{"formula": "ScBiSe2Te", "case": "two-dimensional structure, bilayer, twist angle 180°, Te above subsurface Se", "xc": "PET-OMAD-S+D3(BJ) (machine-learned potential)", "bilayer binding energy [J/m²]": 0.728}
{"formula": "BSb", "case": "two-dimensional structure, 180°-twisted bilayer, Sb-on-Sb stacking", "xc": "rev-vdW-DF2", "remark": "doubtful", "bilayer binding energy [J/m²]": 0.256}
{"formula": "SnS2", "case": "two-dimensional structure, 180°-twisted bilayer, S-on-S stacking", "xc": "PET-OMAD-S+D3(BJ) (machine-learned potential)", "bilayer binding energy [J/m²]": 0.286}
{"formula": "Sb2Se2Te", "case": "two-dimensional structure, bilayer, 180° twist, Se on top of Te", "xc": "r²SCAN+D3(BJ)", "bilayer binding energy [J/m²]": 0.323}
{"formula": "GaSe", "case": "two-dimensional structure, parallel bilayer, Se-on-Ga stacking", "xc": "PET-OMat-S+D3(BJ) (machine-learned potential)", "bilayer binding energy [J/m²]": 0.287}
{"formula": "ZrSSe", "case": "two-dimensional structure, bilayer, parallel stacking, Se over Se", "xc": "PET-MAD-S 1.6+D3(BJ) (machine-learned potential)", "bilayer binding energy [J/m²]": 0.344}
{"formula": "PbCl2", "case": "two-dimensional structure, bilayer, 0° twist, Cl over deeper-lying Cl", "xc": "rev-vdW-DF2", "bilayer binding energy [J/m²]": 0.161}
{"formula": "MoTe2", "case": "sheet, two layers, parallel, Te over a hollow", "xc": "rev-vdW-DF2", "remark": "doubtful", "bilayer binding energy [J/m²]": 0.321}